{"compound": "Mg0.375Ge0.625Se", "space_group": "Pnma", "system": "randomly substituted solid solution", "method": "r2SCAN+rVV10", "remark": "The semilocal gap was 0.12 eV narrower at other k-points than at the end members' valleys, so the gap is too wide by about that", "V/N [Å³/atom]": 21.7}
{"compound": "tetragonal ordered Hg0.5Zn0.5Br2", "space_group": "I-4", "method": "r2SCAN+rVV10", "V/N [Å³/atom]": 30.7}
{"compound": "Sr0.5La0.5Rh2Ge2", "space_group": "I4/mmm", "system": "randomly substituted solid solution", "method": "DFT (r2SCAN)", "V/N [Å³/atom]": 18.9}
{"compound": "face-centered cubic argon", "system": "+1.6% biaxial strain parallel to (111)", "method": "PET-OMat-S+D3(BJ) (machine-learned potential)", "V/N [Å³/atom]": 39.8}
{"compound": "hexagonal C2GaNb3", "space_group": "P63/mmc", "method": "r2SCAN+SOC", "V/N [Å³/atom]": 13.3}
{"compound": "orthorhombic Al2AsIn2P3", "space_group": "Pmm2", "method": "GFN1-xTB (tight binding)", "V/N [Å³/atom]": 23.9}
{"compound": "Ga2SeS", "space_group": "C2/m", "method": "PET-OMat-S+D3(BJ) (machine-learned potential)", "V/N [Å³/atom]": 23.1}
{"compound": "tetragonal Br5ClCs2Si", "space_group": "I4mm", "method": "PET-OMAD-S+D3(BJ) (machine-learned potential)", "V/N [Å³/atom]": 29.6}
{"compound": "hexagonal Ge4Ir6La", "space_group": "P-6m2", "method": "DFT (r2SCAN)", "V/N [Å³/atom]": 16.0}
{"compound": "Bi4O2S2TeSe", "space_group": "Cm", "method": "HSE06+D3(BJ)", "V/N [Å³/atom]": 23.5}
{"compound": "Si3C", "space_group": "P-3m1", "method": "vdW-DF2", "V/N [Å³/atom]": 15.9}
{"compound": "rhombohedral IrO12Sc6", "space_group": "R-3", "method": "DFT (r2SCAN)", "V/N [Å³/atom]": 11.3}
{"compound": "monoclinic Ce5N6Y", "space_group": "C2/m", "method": "DFT (r2SCAN)", "V/N [Å³/atom]": 16.1}
{"compound": "monoclinic BeMg2N6Si3", "space_group": "Cc", "method": "DFT (r2SCAN)", "V/N [Å³/atom]": 9.8}
{"compound": "cubic Br3Ca3P", "space_group": "Pm-3m", "system": "uniaxial [001] strain of -0.5%", "method": "WC", "V/N [Å³/atom]": 27.9}
{"compound": "tetragonal Al9Pd2Y", "space_group": "I41/amd", "method": "DFT (r2SCAN)", "V/N [Å³/atom]": 16.8}